DFT results

## ilmenite CdSnO3 [R-3]
r2SCAN+rVV10 results
volume: 12.9 Å³ per atom